DFT results

crystal, space group, method, ε1 at 633 nm, absorptive part ε2 of the complex permittivity for 633 nm light
YRh₃Si₂, P6/mmm, r2SCAN, 0.81, 17
MoPt2Ge2Si, Pmc21, r2SCAN, 11, 19
Mn2Rh4GaGe, R-3m, r2SCAN, 3.3, 20
MgPd₂Zn₂, C2/m, r2SCAN, -12, 10